| Crystal | Symmetry | Method | R(450 nm) [%] | R(550 nm) [%] | R(633 nm) [%] | R(650 nm) [%] |
|---|---|---|---|---|---|---|
| Sr2GaSi | Amm2 | r²SCAN | 43 | 40 | 46 | 46 |
| LaGa2Ge2 | I4/mmm | r²SCAN | 65 | 64 | 66 | 66 |
| YCuZn | C2/m | r²SCAN | 44 | 56 | 64 | 65 |
| LaEuH5 | I41md | r²SCAN | 19 | 16 | 18 | 18 |
| In8Sn | I4/mmm | r²SCAN | 89 | 87 | 88 | 89 |
| In2TaF8 | P-1 | r2SCAN+rVV10 | 10 | 6 | 5 | 4 |
| La2Rh2Pd4B | P4/mmm | r²SCAN | 49 | 55 | 54 | 54 |
| Pt2HfSi | Cmcm | r²SCAN | 51 | 51 | 47 | 47 |